Simulation summary

AgCu₂Hf₃ (Cmm2) | PET-MAD-S 1.6 (machine-learned potential) | conventional cell volume (Z = 4) 422.9 Å³
Sm₂(C₄O₄)₃·4H₂O (P2₁/c) | r²SCAN+rVV10 | conventional cell volume 769.1 Å³ | number of formula units Z 2
CaLiNiP2 (I-4m2) | MACE-MPA-0 (machine-learned potential) | conventional cell volume 153.0 Å³ | number of atoms in the cell 10
Cs2NdSmSe4 (P2/m) | r²SCAN+rVV10 | conventional cell volume (Z = 1) 269.6 Å³ | volume per atom 33.70 Å³